SevenNet-0 (machine-learned potential) run on Zr2N2Te in P63/mmc, at 5 GPa finished: lowest ω_opt(Γ) (< 0 if imaginary) = 64.52 cm⁻¹
SevenNet-l3i5 (machine-learned potential) run on PtSr2H4 in I4/mmm, +1% biaxial strain in the (001) plane finished: lowest ω_opt(Γ) (< 0 if imaginary) = 60.95 cm⁻¹